Task: estimate the r2SCAN meta-GGA result for NiSc2 (space group #12).
Answer: EFG tensor eigenvalue Vzz for Ni -5.35 ×10²¹ V/m², asymmetry parameter η of the Ni EFG tensor 0.41, absolute value of eQV_zz/h at the nickel nucleus 20.9 MHz and max. NQR freq. (Ni) 10.8 MHz

Q: What does r²SCAN+rVV10 give for AlAuSr2 (space group #160)?
A: The calculated energy band gap is 0.0 eV.

Q: What does r2SCAN meta-GGA give for VK2Se3 (space group #2)?
A: The paramagnetic Curie temperature θp is -311 K.

Task: estimate the r²SCAN + SOC result for n-type carriers in Sr6Te3SeS2 (space group #12).
Answer: S (300 K, doping 1e+18 cm⁻³) -490 μV/K, S (300 K, doping 1e+19 cm⁻³) -294 μV/K, S (300 K, doping 1e+20 cm⁻³) -121 μV/K and S (300 K, doping 1e+21 cm⁻³) -26 μV/K

Task: estimate the Boltzmann equation in r²SCAN result for AlZnAsSe (space group #160).
Answer: r2SCAN BTE lattice thermal conductivity at 300 K, averaged over x, y and z 18.25 W/mK, κ_lat along the lowest-conductivity axis (T = 300 K, BTE, r²SCAN) 16.26 W/mK, ratio of largest to smallest principal lattice thermal conductivity at 300 K from the phonon Boltzmann equation at the r²SCAN level 1.18, average phonon broadening relative to mode frequency at 300 K from the BTE with the r2SCAN functional 0.68 % and r2SCAN BTE coherent share of κ_lat at 300 K 0.30 %

Task: estimate the r²SCAN+rVV10 result for HgRb6S4 (space group #186).
Answer: modulus of rigidity (G) 9.9 GPa, Young's modulus of elasticity 25.9 GPa, Poisson ratio 0.31, volumetric mass density 3.83 g/cm³, bulk modulus −V(∂P/∂V) 22.2 GPa and universal elastic anisotropy index 0.29
Experiment gives HgRb6S4 (P63mc) a density of 3.8 g/cm³ (hexagonal).

Q: What does r²SCAN+U give for Bi2FeGaO6 (space group Pc)?
A: The FM stabilisation energy against the most favourable competing order is -153 meV per magnetic atom.

Q: What does r2SCAN meta-GGA give for Pt2ZrSc (space group #63)?
A: The EFG tensor eigenvalue Vzz for Sc is -1.19 ×10²¹ V/m², the asymmetry parameter η of the Sc EFG tensor is 0.52, the absolute value of eQV_zz/h at the scandium nucleus is 6.32 MHz, the max. NQR freq. (Sc) is 1.32 MHz, the EFG tensor eigenvalue Vzz for Zr is -1.35 ×10²¹ V/m² and the asymmetry parameter η of the Zr EFG tensor is 0.94.

Q: What does r2SCAN meta-GGA give for Au4Mg2Ca (space group #71)?
A: The electronic density of states N(EF) with SO coupling is 0.30 per eV per atom.

Q: What does r2SCAN meta-GGA give for Ni17Ba2 (space group #166)?
A: The magnetic moment is 0.5 Bohr magnetons per atom.

Task: estimate the r2SCAN meta-GGA result for Pd4MnBa2As3 (space group #115).
Answer: Mn–Pd nearest-neighbor distance 2.59 Å, Pd–As nearest-neighbor distance 2.59 Å and Ba–Pd nearest-neighbor distance 3.40 Å

Task: estimate the r2SCAN meta-GGA result for VMnS3 (space group #2).
Answer: largest atom-resolved magnetic moment 3.62 Bohr magnetons, magnetization 0.00 T and unsigned degree of spin polarisation at EF 0.00 %

Task: estimate the r²SCAN+rVV10 result for Rb3LiPa2S6 (space group C2/m).
Answer: EFG tensor eigenvalue Vzz for Li 0.036 ×10²¹ V/m², asymmetry parameter η of the Li EFG tensor 0.41, absolute value of eQV_zz/h at the lithium nucleus 0.035 MHz and max. NQR freq. (Li) 0.018 MHz

Q: What does r2SCAN meta-GGA give for HfTi4Cu (space group P4/mmm)?
A: The color coordinate L* is 81, the CIE 1976 a* coordinate is -1, the CIE 1976 b* coordinate is 10 and the metric chroma C*ab is 10.

Task: estimate the r2SCAN meta-GGA result for ZnCuThBaSi2 (space group #11).
Answer: volumetric mass density 6.61 g/cm³, energy above the convex hull of competing phases 67 meV/atom, cohesive energy per atom 4.29 eV/atom and DOS at EF 0.47 per eV per atom

Task: estimate the r²SCAN+U result for PuLiNa2Cl6 (space group #146).
Answer: ΔEf -2.2 eV/atom

Task: estimate the r2SCAN meta-GGA result for Au2Sc6ON (space group #225).
Answer: calculated energy band gap 0.0 eV

Q: What does r²SCAN+rVV10 give for Ba6Ge2NF (space group #14)?
A: The stiffness matrix element C46 is 0.3 GPa.

Q: What does GGA-PBEsol give for Al7Ag (space group #2) (remark: without LO-TO splitting)?
A: The maximum zone-center phonon frequency (no LO-TO splitting) is 317 cm⁻¹.

Q: What does HSE06 hybrid DFT give for a tin–tin defect pair (Sn(In)–Sn(In)) in CuAu-I ordered In0.5Ga0.5As (modeled as an ordered alloy) (remark: Sn_In–Sn_In(+2) can rearrange into a lower defect)?
A: The E_bind (energy released on pairing) for p-type limit, EF = Ev is -0.26 eV, the E_bind (energy released on pairing) for EF = Ev + Eg/2 is -0.26 eV, the E_bind (energy released on pairing) for n-type limit, EF = Ec is -0.26 eV and the E_bind (energy released on pairing) for neutral defects is -0.26 eV.

Task: estimate the r²SCAN+rVV10 result for RbNaTe (space group P4/nmm).
Answer: mh* (ab plane) 1.1 mₑ and effective mass of holes in the c direction 23 mₑ

Task: estimate the r²SCAN+rVV10 result for La8P3OSe4 (space group #166).
Answer: interband contribution to ε2 at 0.5 eV 40, interband contribution to ε2 at 0.75 eV 14, interband contribution to ε2 at 1 eV 8.4, interband contribution to ε2 at 1.25 eV 3.6, interband contribution to ε2 at 1.5 eV 2.2 and interband contribution to ε2 at 2 eV 1.3

Q: What does r²SCAN with HSE06 band edges give for La on amorphous SiO2 (remark: a learned potential made the glass; doubtful)?
A: The p-type Schottky barrier is 6.014 eV.

Q: What does PET-MAD-S 1.6 (machine-learned potential) give for PtRh2Zr2Y (space group #139)?
A: The Debye temperature from elastic wave velocities is 220.1 K.

Q: What does r2SCAN meta-GGA give for OsKOF4 (space group #12)?
A: The number of 2p electrons per fluorine atom in filled states is 5.5 and the DOS-weighted average of E − E_VBM over occupied F 2p states is -4.63 eV.

Task: estimate the r2SCAN meta-GGA result for Au2Pd5Ca (space group #139).
Answer: Ca–Pd nearest-neighbor distance 2.84 Å, Pd–Au nearest-neighbor distance 2.84 Å and shortest Pd–Pd distance 2.84 Å

Task: estimate the r²SCAN+rVV10 result for Ge2SiAs3 (space group C2/m).
Answer: electron mass 2° off the ab-plane normal 0.18 mₑ, electron effective mass me* at 2° from a 0.37 mₑ and effective mass of electrons along the crystallographic b axis 0.38 mₑ

Q: What does r2SCAN meta-GGA give for ZnGe13Si17P (space group P1)?
A: The number of 3p electrons per silicon atom in filled states is 2.8, the mean energy of the filled silicon 3p states measured from the Fermi level is -3.60 eV, the number of 3p electrons per phosphorus atom in filled states is 3.7 and the mean energy of the filled phosphorus 3p states measured from the Fermi level is -3.85 eV.

Task: estimate the r²SCAN+rVV10 result for La4IrTeSe2 (space group P2/m).
Answer: ΔEf -1.7 eV/atom

Task: estimate the r2SCAN meta-GGA result for IrNdSi(110) surface (space group #198) (IrNdSi termination above Ir).
Answer: work function 3.9 eV

Q: What does r2SCAN meta-GGA give for Ga9ScY2 (space group #123)?
A: The number of 4d electrons per yttrium atom in filled states is 2.5, the mean energy of the filled yttrium 4d states measured from the Fermi level is -2.72 eV, the number of 3d electrons per scandium atom in filled states is 2.1, the mean energy of the filled scandium 3d states measured from the Fermi level is -2.17 eV, the number of 4s electrons per gallium atom in filled states is 1.1 and the mean energy of the filled gallium 4s states measured from the Fermi level is -6.17 eV.

Q: What does r²SCAN+rVV10 with HSE06 band edges give for potassium on the terbium site in TbKS2 (space group #166) (remark: further charges may be stable)?
A: The spectral width of the emission at T = 300 K (e⁻ capture, initial q = -1) is 0.41 eV.